DFT results

formula & symmetry & case & theory & result \\
\hline
beta-Ga2O3 & C2/m, no. 12 & (S_{O}–O_{i}) defect complex & HSE06 hybrid DFT & binding energy Eb (S_{O}⁰ + O_{i}⁰ ⇌ (S_{O}–O_{i})⁰, positive if bound) 1.45 eV; binding energy Eb (S_{O}⁰ + O_{i}⁻² ⇌ (S_{O}–O_{i})⁻², positive if bound) -0.19 eV \\
tetragonal KCu2Se2 & I4/mmm, no. 139 & - & r2SCAN meta-GGA & unscreened plasma frequency 2.64 eV; rms Fermi velocity ⟨v_F²⟩^(1/2) 3.33 ×10⁵ m/s; interconnect figure of merit ρλ 24.4 ×10⁻¹⁶ Ω m²; smallest principal plasma frequency 1.21 eV; maximum plasma frequency 3.12 eV; ρλ product along the best axis 17.7 ×10⁻¹⁶ Ω m² \\